| formula | symmetry | theory | remark | result |
|---|---|---|---|---|
| AsTe2 | No. 5 | r2SCAN+D4 | - | E_compound − E_competing phases 35 meV/atom |
| zirconium niobium oxide ZrNb2O5 | No. 148 | r2SCAN meta-GGA | - | E_compound − E_competing phases 77 meV/atom; cohesive energy of the solid 7.04 eV atom⁻¹ |
| gallium bismuth antimonide Ga8Bi3Sb5 | No. 81 | r2SCAN+rVV10 | - | E_compound − E_competing phases 6 meV/atom; DOS at E_F 0.00 per eV per atom |
| NbCu3Po4 | No. 215 | r2SCAN+rVV10 | with spin-orbit coupling | E_compound − E_competing phases 85 meV/atom |
| Ta6Ga2Ge9As | C2 | r2SCAN meta-GGA | - | E_compound − E_competing phases 52 meV/atom |
| Mg-Au-Ga compound Mg2Au3Ga | No. 164 | r2SCAN meta-GGA | with spin-orbit coupling | E_compound − E_competing phases 59 meV/atom |
| Hf2Zr2Mn6InGa | No. 164 | r2SCAN meta-GGA | - | E_compound − E_competing phases 40 meV/atom; DOS at E_F 0.78 per eV per atom |
| Zr6N5 | C2/m | r2SCAN meta-GGA | - | E_compound − E_competing phases 24 meV/atom; cohesive energy of the solid 7.05 eV atom⁻¹; DOS at E_F 0.35 per eV per atom |